* Sc8As3PSe4 [R-3m]: DFT (r2SCAN) Sc 3d projected DOS at the Fermi level (states/eV per Sc atom) 0.73, As 4s projected DOS at the Fermi level (states/eV per As atom) 0.003, As 4p projected DOS at the Fermi level (states/eV per As atom) 0.063, P 3p projected DOS at the Fermi level (states/eV per P atom) 0.048, Se 4p projected DOS at the Fermi level (states/eV per Se atom) 0.071
* orthorhombic LaAsS [Pnma]: DFT (r2SCAN) La 5d projected DOS at the Fermi level (states/eV per La atom) 0.00, La 4f projected DOS at the Fermi level (states/eV per La atom) 0.00, As 4s projected DOS at the Fermi level (states/eV per As atom) 0.001, As 4p projected DOS at the Fermi level (states/eV per As atom) 0.004, S 3p projected DOS at the Fermi level (states/eV per S atom) 0.00
* orthorhombic TlFr3As [Cmcm]: r²SCAN+rVV10 Tl 6s projected DOS at the Fermi level (states/eV per Tl atom) 0.046, Tl 6p projected DOS at the Fermi level (states/eV per Tl atom) 1.05, As 4s projected DOS at the Fermi level (states/eV per As atom) 0.024, As 4p projected DOS at the Fermi level (states/eV per As atom) 0.65
* Hf3NbIn2 [Cmmm]: DFT (r2SCAN) Hf 5d projected DOS at the Fermi level (states/eV per Hf atom) 0.83, Nb 4d projected DOS at the Fermi level (states/eV per Nb atom) 0.91, In 5s projected DOS at the Fermi level (states/eV per In atom) 0.012, In 5p projected DOS at the Fermi level (states/eV per In atom) 0.26
* trigonal In3Ag8La [P3m1]: DFT (r2SCAN) La 5d projected DOS at the Fermi level (states/eV per La atom) 0.52, La 4f projected DOS at the Fermi level (states/eV per La atom) 0.078, Ag 4d projected DOS at the Fermi level (states/eV per Ag atom) 0.035, In 5s projected DOS at the Fermi level (states/eV per In atom) 0.097, In 5p projected DOS at the Fermi level (states/eV per In atom) 0.39
* monoclinic CuCs4Sb2Br12 [C2/m]: r²SCAN+U+rVV10 Cu 3d projected DOS at the Fermi level (states/eV per Cu atom) 0.40, Sb 5s projected DOS at the Fermi level (states/eV per Sb atom) 0.22, Sb 5p projected DOS at the Fermi level (states/eV per Sb atom) 0.023, Br 4p projected DOS at the Fermi level (states/eV per Br atom) 0.15
* trigonal SnBa3Sb2O9 [P-3m1]: DFT (r2SCAN) Ba 5d projected DOS at the Fermi level (states/eV per Ba atom) 0.002, Sn 5s projected DOS at the Fermi level (states/eV per Sn atom) 0.062, Sn 5p projected DOS at the Fermi level (states/eV per Sn atom) 0.029, Sb 5s projected DOS at the Fermi level (states/eV per Sb atom) 0.18, Sb 5p projected DOS at the Fermi level (states/eV per Sb atom) 0.037, O 2p projected DOS at the Fermi level (states/eV per O atom) 0.050
* TmRu2Ge2 [I4/mmm]: DFT (r2SCAN) Tm 5d projected DOS at the Fermi level (states/eV per Tm atom) 0.47, Ru 4d projected DOS at the Fermi level (states/eV per Ru atom) 0.58, Ge 4s projected DOS at the Fermi level (states/eV per Ge atom) 0.031, Ge 4p projected DOS at the Fermi level (states/eV per Ge atom) 0.15
* monoclinic Al2Zn2Mg7 [C2/m]: DFT (r2SCAN) Zn 3d projected DOS at the Fermi level (states/eV per Zn atom) 0.009, Al 3p projected DOS at the Fermi level (states/eV per Al atom) 0.44
* Pr2Co2Al [Immm]: DFT (r2SCAN) Pr 5d projected DOS at the Fermi level (states/eV per Pr atom) 0.58, Co 3d projected DOS at the Fermi level (states/eV per Co atom) 0.45, Al 3p projected DOS at the Fermi level (states/eV per Al atom) 0.46
* orthorhombic Ag17Mg54 [Immm]: DFT (r2SCAN) Ag 4d projected DOS at the Fermi level (states/eV per Ag atom) 0.023
* orthorhombic Pt3BaAs [Cmcm]: DFT (r2SCAN) Ba 5d projected DOS at the Fermi level (states/eV per Ba atom) 0.24, Pt 5d projected DOS at the Fermi level (states/eV per Pt atom) 0.39, As 4s projected DOS at the Fermi level (states/eV per As atom) 0.096, As 4p projected DOS at the Fermi level (states/eV per As atom) 0.55
* monoclinic NiY5 [C2/m]: DFT (r2SCAN) Y 4d projected DOS at the Fermi level (states/eV per Y atom) 0.76, Ni 3d projected DOS at the Fermi level (states/eV per Ni atom) 0.41
* monoclinic ZrBiSr2O6 [P21/c]: DFT (r2SCAN) Sr 4d projected DOS at the Fermi level (states/eV per Sr atom) 0.013, Bi 6s projected DOS at the Fermi level (states/eV per Bi atom) 0.68, Bi 6p projected DOS at the Fermi level (states/eV per Bi atom) 0.011, Zr 4d projected DOS at the Fermi level (states/eV per Zr atom) 0.13, O 2p projected DOS at the Fermi level (states/eV per O atom) 0.29
* rhombohedral Ir2Ni15Y2 [R-3m]: DFT (r2SCAN) Y 4d projected DOS at the Fermi level (states/eV per Y atom) 0.29, Ni 3d projected DOS at the Fermi level (states/eV per Ni atom) 0.90, Ir 5d projected DOS at the Fermi level (states/eV per Ir atom) 0.97
* orthorhombic Ga2AuAgBa [Imm2]: DFT (r2SCAN) Ba 5d projected DOS at the Fermi level (states/eV per Ba atom) 0.42, Ag 4d projected DOS at the Fermi level (states/eV per Ag atom) 0.059, Au 5d projected DOS at the Fermi level (states/eV per Au atom) 0.071, Ga 4s projected DOS at the Fermi level (states/eV per Ga atom) 0.050, Ga 4p projected DOS at the Fermi level (states/eV per Ga atom) 0.43
* tetragonal Ag3CaBa2Sb4 [P-4m2]: r²SCAN+rVV10 Ba 5d projected DOS at the Fermi level (states/eV per Ba atom) 0.071, Ca 3d projected DOS at the Fermi level (states/eV per Ca atom) 0.023, Ag 4d projected DOS at the Fermi level (states/eV per Ag atom) 0.032, Sb 5s projected DOS at the Fermi level (states/eV per Sb atom) 0.020, Sb 5p projected DOS at the Fermi level (states/eV per Sb atom) 0.19
* hexagonal Al6ScY [P-6m2]: DFT (r2SCAN) Y 4d projected DOS at the Fermi level (states/eV per Y atom) 0.55, Sc 3d projected DOS at the Fermi level (states/eV per Sc atom) 0.69, Al 3p projected DOS at the Fermi level (states/eV per Al atom) 0.24
* tetragonal Pt6HfSb [P4/mmm]: DFT (r2SCAN) Hf 5d projected DOS at the Fermi level (states/eV per Hf atom) 0.31, Pt 5d projected DOS at the Fermi level (states/eV per Pt atom) 0.32, Sb 5s projected DOS at the Fermi level (states/eV per Sb atom) 0.031, Sb 5p projected DOS at the Fermi level (states/eV per Sb atom) 0.85
* tetragonal AgTaZr [P4/nmm]: DFT (r2SCAN) Zr 4d projected DOS at the Fermi level (states/eV per Zr atom) 1.02, Ta 5d projected DOS at the Fermi level (states/eV per Ta atom) 0.96, Ag 4d projected DOS at the Fermi level (states/eV per Ag atom) 0.049
* trigonal Ce2BaSe3 [P-3m1]: r²SCAN+rVV10 Ba 5d projected DOS at the Fermi level (states/eV per Ba atom) 0.56, Ce 5d projected DOS at the Fermi level (states/eV per Ce atom) 0.73, Ce 4f projected DOS at the Fermi level (states/eV per Ce atom) 0.78, Se 4p projected DOS at the Fermi level (states/eV per Se atom) 0.035
* orthorhombic Zn8Pd3Sr3 [Immm]: DFT (r2SCAN) Sr 4d projected DOS at the Fermi level (states/eV per Sr atom) 0.54, Pd 4d projected DOS at the Fermi level (states/eV per Pd atom) 0.15, Zn 3d projected DOS at the Fermi level (states/eV per Zn atom) 0.006
* CsPtUO6 [Imma]: DFT (r2SCAN) Pt 5d projected DOS at the Fermi level (states/eV per Pt atom) 0.91, U 6d projected DOS at the Fermi level (states/eV per U atom) 0.022, U 5f projected DOS at the Fermi level (states/eV per U atom) 0.14, O 2p projected DOS at the Fermi level (states/eV per O atom) 0.35
* PdCu2Ag [Fm-3m]: DFT (r2SCAN) Pd 4d projected DOS at the Fermi level (states/eV per Pd atom) 0.24, Cu 3d projected DOS at the Fermi level (states/eV per Cu atom) 0.086, Ag 4d projected DOS at the Fermi level (states/eV per Ag atom) 0.055
* orthorhombic CuNiCoHf [Pmmm]: DFT (r2SCAN) Hf 5d projected DOS at the Fermi level (states/eV per Hf atom) 0.18, Co 3d projected DOS at the Fermi level (states/eV per Co atom) 0.084, Ni 3d projected DOS at the Fermi level (states/eV per Ni atom) 0.071, Cu 3d projected DOS at the Fermi level (states/eV per Cu atom) 0.045
* Hf6CO [P-31c]: DFT (r2SCAN) Hf 5d projected DOS at the Fermi level (states/eV per Hf atom) 0.26, C 2p projected DOS at the Fermi level (states/eV per C atom) 0.055, O 2p projected DOS at the Fermi level (states/eV per O atom) 0.020
* monoclinic BiLa6As2S3 [C2/m]: r²SCAN+rVV10 La 5d projected DOS at the Fermi level (states/eV per La atom) 0.56, La 4f projected DOS at the Fermi level (states/eV per La atom) 0.11, Bi 6s projected DOS at the Fermi level (states/eV per Bi atom) 0.001, Bi 6p projected DOS at the Fermi level (states/eV per Bi atom) 0.13, As 4s projected DOS at the Fermi level (states/eV per As atom) 0.001, As 4p projected DOS at the Fermi level (states/eV per As atom) 0.073
* tetragonal Sn4InRh3Ba2 [P-4m2]: DFT (r2SCAN) Ba 5d projected DOS at the Fermi level (states/eV per Ba atom) 0.59, Rh 4d projected DOS at the Fermi level (states/eV per Rh atom) 0.84, In 5s projected DOS at the Fermi level (states/eV per In atom) 0.030, In 5p projected DOS at the Fermi level (states/eV per In atom) 0.24, Sn 5s projected DOS at the Fermi level (states/eV per Sn atom) 0.038, Sn 5p projected DOS at the Fermi level (states/eV per Sn atom) 0.59
* trigonal Nb2AuTe4 [P3m1]: r²SCAN+rVV10 Au 5d projected DOS at the Fermi level (states/eV per Au atom) 0.084, Nb 4d projected DOS at the Fermi level (states/eV per Nb atom) 1.29, Te 5s projected DOS at the Fermi level (states/eV per Te atom) 0.011, Te 5p projected DOS at the Fermi level (states/eV per Te atom) 0.18
* Co3Zn2Ga2 [R-3m]: DFT (r2SCAN) Co 3d projected DOS at the Fermi level (states/eV per Co atom) 0.93, Zn 3d projected DOS at the Fermi level (states/eV per Zn atom) 0.018, Ga 4s projected DOS at the Fermi level (states/eV per Ga atom) 0.046, Ga 4p projected DOS at the Fermi level (states/eV per Ga atom) 0.21
* tetragonal InMnPt2 [I4/mmm]: DFT (r2SCAN) Pt 5d projected DOS at the Fermi level (states/eV per Pt atom) 0.16, Mn 3d projected DOS at the Fermi level (states/eV per Mn atom) 0.33, In 5s projected DOS at the Fermi level (states/eV per In atom) 0.036, In 5p projected DOS at the Fermi level (states/eV per In atom) 0.32
* orthorhombic Au2Ag [Cmcm]: DFT (r2SCAN) Ag 4d projected DOS at the Fermi level (states/eV per Ag atom) 0.044, Au 5d projected DOS at the Fermi level (states/eV per Au atom) 0.074